Task: estimate the r2SCAN+rVV10 result for the beryllium indium selenide BeIn<sub>2</sub>Se<sub>4</sub> in I-42m, #121 (temperature: 600 K).
Answer: 100 × F<sub>cubic</sub>/F<sub>harmonic</sub> at classical thermal displacements 26, four-phonon share of heat-carrying phonon scattering in per cent 17 and percent of lattice heat conduction due to interband phonon tunneling 3